compound; space group; theory; remark; result
rhombohedral Cs2K2BeP2; R-3m, no. 166; r2SCAN+rVV10; -; "conventional cell volume (hexagonal axes) 754.1 Å³; number of formula units Z 3"
Li2RhGa; F-43m; optB88-vdW; -; volume of the unit cell (16 atoms) 216.6 Å³
trigonal Mg2CdZn3Se6; P3m1, no. 156; DFT (LDA); -; "unit-cell volume 229.5 Å³; number of formula units Z 1; volume per atom 19.12 Å³"
fergusonite lanthanum niobate; -; DFT (r2SCAN); -; "unit-cell volume 335.7 Å³; number of formula units Z 4"
kesterite-type CZTSe; -; DFT-PBE; -; "volume of the conventional unit cell 383.6 Å³; number of atoms in the cell 16; volume per atom 23.97 Å³"
In2GaP2Bi; P3m1; DFT (LDA); -; "cell volume (Z = 1) 159.7 Å³; volume per atom 26.61 Å³"
monoclinic Ti2TaC2; C2/m, no. 12; DFT-PBE; -; "conventional cell volume 248.4 Å³; number of atoms in the cell 20; volume per atom 12.42 Å³"
triclinic Li4Cd2Si2SeS5Te2; P1, no. 1; DFT-PBEsol; -; unit cell volume (16 atoms) 361.8 Å³
tetragonal ordered Sn0.25Ge0.5Si0.25; P-4m2, no. 115; DFT (r2SCAN); -; "unit cell volume 99.04 Å³; number of atoms in the cell 4"
Cd2Bi; P6/mmm; PET-OMAD-S (machine-learned potential); -; "volume of the conventional unit cell 74.79 Å³; number of atoms in the cell 3; volume per atom 24.93 Å³"
Rb2PbSn; C2/c; r2SCAN+rVV10; -; "unit cell volume 1374 Å³; number of atoms in the cell 32; volume per atom 42.95 Å³"
cadmium thiogallate (CdGa2S4); -; hybrid DFT (HSE06); -; cell volume V (14 atoms) 323.4 Å³
monoclinic SnZn4SSe4; C2/m, no. 12; optB88-vdW; -; "cell volume V (20 atoms) 423.6 Å³; volume per atom 21.18 Å³"
Hg7Cd24WTe32; P222; r2SCAN+rVV10; -; "unit cell volume 2210 Å³; number of formula units Z 1; volume per atom 34.53 Å³"
tetragonal MnGaSi; P4/nmm, no. 129; DFT (r2SCAN); -; "unit cell volume 72.42 Å³; number of formula units Z 2"
monoclinic Bi2CrSbS6; P2_1/m, no. 11; r2SCAN+rVV10; -; "unit cell volume 935.2 Å³; number of atoms in the cell 40"
zinc-blende FeN; F-43m; DFT-PBE; -; "unit cell volume 75.80 Å³; number of formula units Z 4"
orthorhombic CaLaZnIn; Imm2, no. 44; DFT (r2SCAN); -; cell volume V (8 atoms) 223.6 Å³
Ge5SnSTeSe4; Cm; MACE-MPA-0 (machine-learned potential); -; "volume of the conventional unit cell (Z = 2) 593.7 Å³; volume per atom 24.74 Å³"
Bi24Nb2O41; P222; DFT (r2SCAN); -; "volume of the unit cell (67 atoms) 1106 Å³; volume per atom 16.50 Å³"
monoclinic Cu2Ag3; C2/m, no. 12; EAM (force field); doubtful: it relaxed to a cell whose proportions differ from the given one's by over 8%; "volume of the conventional unit cell 153.8 Å³; number of atoms in the cell 10"
Fe7Ga6; R-3m; DFT (r2SCAN); -; "cell volume (hexagonal axes, Z = 6) 1044 Å³; volume per atom 13.38 Å³"
orthorhombic MnRhSi; Pnma, no. 62; MACE-MPA-0 (machine-learned potential); -; conventional cell volume (12 atoms) 166.1 Å³
AsS3; C2; r2SCAN+rVV10; -; "conventional cell volume (16 atoms) 433.6 Å³; volume per atom 27.10 Å³"